K<sub>2</sub>BaTe<sub>2</sub> (P4/nmm) by r2SCAN+rVV10 -> volume of the unit cell 408.1 Å³, number of atoms in the cell 10
Lu<sub>2</sub>NiZnO<sub>6</sub> (C2/m) by PBEsol -> volume of the unit cell (20 atoms) 209.6 Å³, volume per atom 10.48 Å³
RhPd<sub>7</sub> (R-3m) by r2SCAN -> volume of the unit cell (hexagonal axes) 356.9 Å³, number of formula units Z 3
LaRuSi (P4/nmm) by optB86b-vdW -> volume of the unit cell (Z = 2) 126.3 Å³
Cu<sub>4</sub>In<sub>3</sub>Bi (C2/c) by PET-MAD-S 1.6 (machine-learned potential) -> volume of the unit cell 613.2 Å³, number of formula units Z 4
Ba4Ga4SnSe12 (P-421c) by PBEsol -> volume of the unit cell 1191 Å³, number of formula units Z 2
ZnTe (P3m1) by Stillinger-Weber (force field) -> volume of the unit cell 567.7 Å³, number of atoms in the cell 20
Cd3ZnS4 (P-4m2) by PET-OMAD-S (machine-learned potential) -> volume of the unit cell 186.0 Å³, number of formula units Z 1